formula; space group; system; functional; remark; result
ZnSc2O4; Fd-3m; (100) surface, ending in half a plane of Zn over Sc2O4, from the bulk band edges; r2SCAN meta-GGA; -; surface EA 2.26 eV
CaPdPb; Pnma, orthorhombic; -; r2SCAN meta-GGA; -; "rigidity modulus 20.1 GPa; Young's modulus (Y) 54.7 GPa; Poisson's coefficient ν 0.36; calculated density 8.23 g/cm^3; bulk modulus (K) 62.9 GPa; universal elastic anisotropy index 0.50"
InGa6P2As5; Cm, monoclinic; neutral V_As center (site 4 of 5), 42-atom cell, from the pure elements; mBEEF; doubtful: it includes the strain energy of another functional's geometry; defect formation energy 3.84 eV
AgScTe2; R3m, rhombohedral; -; r2SCAN and r2SCAN+rVV10; -; highest polar LO phonon frequency 259 1/cm